DFT results

Calculations on RuVTa3 [C2/m, monoclinic] with r2SCAN yield a states at Fermi level with spin-orbit coupling of 0.59 per eV per atom and a cohesive energy with spin-orbit coupling of 6.89 eV/atom. With r2SCAN, we obtain for Ca2C2I [P-1] a states at Fermi level with spin-orbit coupling of 0.24 per eV per atom.